Computed values

At the r2SCAN+D3(BJ) level, SnCl3F3Si (C2/m) shows an average of the 3 shortest interatomic distances from the Sn site of 1.969 Å.